Simulation summary

Calculations on WCrIr6 in #123 with MACE-MPA-0 (machine-learned potential) yield a cell volume of 115.5 Å³, a number of atoms in the cell of 8 and a volume per atom of 14.44 Å³.
Calculations on La3TiSb5 in #193 with r2SCAN+rVV10 yield a unit cell volume of 497.5 Å³ and a number of formula units Z of 2.
Calculations on TaSSe in #11 with PBE+D3(BJ) yield a unit-cell volume of 122.4 Å³ and a number of atoms in the cell of 6.
Calculations on Pt2Co2GeSi3 in #6 with DFT-PBEsol yield a conventional cell volume of 106.6 Å³ and a number of atoms in the cell of 8.